First-principles data

Compound, Symmetry, Theory, Result
CaRh3SnGe, P-6m2, r2SCAN, interband imaginary permittivity ε″ at 0.5 eV 36; interband imaginary permittivity ε″ at 0.75 eV 15; interband imaginary permittivity ε″ at 1 eV 18; interband imaginary permittivity ε″ at 1.25 eV 25; interband imaginary permittivity ε″ at 1.5 eV 24; interband imaginary permittivity ε″ at 2 eV 15
CuIn2Se3S, P1, r2SCAN+rVV10, interband imaginary permittivity ε″ at 3 eV 5.1; interband imaginary permittivity ε″ at 5 eV 8.8
CaAu4Zn2, I4/mmm, r2SCAN, interband imaginary permittivity ε″ at 3 eV 6.5; interband imaginary permittivity ε″ at 5 eV 5.0
Sr2PdPt3Bi4, P-4m2, r2SCAN+rVV10, interband imaginary permittivity ε″ at 3 eV 11; interband imaginary permittivity ε″ at 5 eV 8.2
Ca2Ag4In3, Cmce, r2SCAN, interband imaginary permittivity ε″ at 3 eV 5.6; interband imaginary permittivity ε″ at 5 eV 4.4
IrPtB, P21/m, r2SCAN, interband imaginary permittivity ε″ at 0.5 eV 74; interband imaginary permittivity ε″ at 0.75 eV 71; interband imaginary permittivity ε″ at 1 eV 40; interband imaginary permittivity ε″ at 1.25 eV 31; interband imaginary permittivity ε″ at 1.5 eV 23; interband imaginary permittivity ε″ at 2 eV 17
ScCo2As2, P4/nmm, r2SCAN, interband imaginary permittivity ε″ at 0.5 eV 41; interband imaginary permittivity ε″ at 0.75 eV 26; interband imaginary permittivity ε″ at 1 eV 23; interband imaginary permittivity ε″ at 1.25 eV 21; interband imaginary permittivity ε″ at 1.5 eV 17; interband imaginary permittivity ε″ at 2 eV 20
Mg3GeN, Pm-3m, r2SCAN, interband imaginary permittivity ε″ at 3 eV 4.7; interband imaginary permittivity ε″ at 5 eV 10